compound & symmetry & case & method & mean electron effective mass [electron masses] & experiment \\
\hline
koettigite (Zn$_3$(AsO$_4$)$_2$·8H$_2$O) & - & - & r2SCAN+rVV10 & 0.44 & - \\
BiRuTiLi & F$\bar{4}$3m & - & PBEsol & 0.42 & - \\
ScAcNa$_2$Te$_4$ & P2/m & - & r2SCAN+rVV10 & 0.71 & - \\
ZnCr2VO6 & P1 & - & r2SCAN+U & 5.50 & - \\
ordered Cs$_{0.5}$Rb$_{0.5}$H & P4/mmm & - & r2SCAN+rVV10 & 0.50 & - \\
tetragonal SnSrO$_3$ & - & -3% biaxial strain in the (001) plane & r2SCAN & 0.32 & - \\
CaBi2O4 & C2/c & - & r2SCAN & 1.00 & - \\
Cu2ZnGeS2Te2 & C2 & - & r2SCAN & 0.09 & - \\
InHg$_2$CsSe$_4$ & I222 & - & r2SCAN+rVV10 & 0.28 & - \\
AgCNSe & Pnnm & +2.4% biaxial strain in the (010) plane & PBEsol & 0.43 & - \\
barite-type CaSO$_4$ & - & - & r2SCAN & 0.81 & - \\
β-tridymite SiO$_2$ & - & +0.75% shear strain between [11-20] and [0001] & HSE06 & 0.60 & SiO2 (amorphous): electron mass = 0.5 m_e (film, tunnelling effective mass, thermally grown thin oxide, Fowler-Nordheim tunnelling) \\
ZrNaCs$_2$Br$_6$ & Fm$\bar{3}$m & - & r2SCAN+rVV10 & 3.30 & - \\
ULiKBr$_6$ & P$\bar{3}$1c & - & r2SCAN+U & 27.00 & - \\
BiYRa$_2$O$_6$ & Fm$\bar{3}$m & - & r2SCAN & 0.48 & - \\
ordered SnTe$_{0.5}$Se$_{0.5}$ & Pmc2$_1$ & - & r2SCAN+rVV10 & 0.20 & - \\